Calculated properties

Mg3Pd2Zn3 (space group Cmcm)
functional: r²SCAN
cell volume (32 atoms): 524.5 Å³

BaBe2Al2HfO8 (space group P-3)
functional: HSE
unit-cell volume: 149.9 Å³
number of atoms in the cell: 14

Sn2Ag3Au3 (space group Amm2)
functional: GGA-PBE
volume of the unit cell (Z = 2): 313.2 Å³
volume per atom: 19.58 Å³

half-Heusler FeTaSb
functional: GGA-PBE
unit cell volume (12 atoms): 211.0 Å³

Cd2SeS (space group P3m1)
functional: r²SCAN
conventional cell volume: 108.4 Å³
number of formula units Z: 1

NbAl3Sr3Si2O14 (space group P321)
functional: HSE
volume of the conventional unit cell (23 atoms): 293.9 Å³
volume per atom: 12.78 Å³

BAs (space group P-6m2)
functional: rev-vdW-DF2
cell volume (4 atoms): 74.25 Å³

Mo2PuNaO8 (space group I-4)
functional: r2SCAN+U
unit cell volume (Z = 2): 319.0 Å³

InAuLaCa (space group F-43m)
functional: vdW-DF-cx
unit cell volume (16 atoms): 424.6 Å³

AgCaCoH6 (space group F-43m)
functional: PET-OMat-S+D3(BJ) (machine-learned potential)
unit cell volume (Z = 4): 299.0 Å³

luzonite Al0.25Ga0.75As
functional: GFN1-xTB (tight binding)
cell volume (8 atoms): 186.9 Å³

Zn2SSe (space group Amm2)
functional: DFT-LDA
cell volume: 151.1 Å³
number of formula units Z: 2
volume per atom: 18.88 Å³

Be2LiKAs2 (space group P-3m1)
functional: GGA-PBEsol
unit cell volume: 108.6 Å³
number of formula units Z: 1

HfZr2SiO8 (space group P-42m)
functional: vdW-DF3-opt2
conventional cell volume: 126.4 Å³
number of atoms in the cell: 12
volume per atom: 10.53 Å³

In2Zn3 (space group R-3m)
functional: GGA-PBE
conventional cell volume (hexagonal axes, Z = 3): 324.3 Å³
volume per atom: 21.62 Å³

TaHfYO6 (space group Cc)
functional: r²SCAN
volume of the conventional unit cell: 444.2 Å³
number of atoms in the cell: 36